DFT results

AlBPSb [No. 156], at 6 GPa; PBEsol; min. optical phonon freq. at Γ (imag. as negative) 72.43 cm^-1; lattice thermal conductivity (κ_xx + κ_yy + κ_zz)/3 at room temperature 76.81 W/mK; lattice contribution to the thermal conductivity normal to the c axis at room temperature 89.88 W/mK; phonon thermal conductivity along the c-axis at room temperature 50.68 W/mK; average κ_L at room temperature (isotopically pure) 79.56 W/mK
LiGa2IBr6 [No. 5]; r2SCAN+rVV10; shear modulus 3 GPa; elastic modulus 8.1 GPa
HgMoO4 [No. 88]; mBJ; calculated minimum direct gap minus fundamental gap with the modified Becke–Johnson potential 0.12 eV
Gd2MgSiO6 [No. 14]; PBE; calculated density 7.09 g/cm3; decomposition energy (negative if stable) 83 meV per atom; cohesive energy 6.31 eV/atom
CaCSe3 [No. 167]; MACE-MPA-0 (machine-learned potential) (remark: doubtful: it relaxed to a cell whose proportions differ from the given one's by over 8%); ΔE_f -0.35 eV/atom
CsNaAu [No. 63]; r2SCAN; ΔE_f -0.14 eV/atom
Ca2P2Se6 [No. 148]; r2SCAN+rVV10; ΔE_f -1.02 eV/atom
Y2Cu2In [No. 127]; a learned potential, quasi-harmonic to first order, on a structure that the potential relaxed and DFT didn't; MLIP-predicted c-axis CTE at room temperature 9.1 ×10⁻⁶ K⁻¹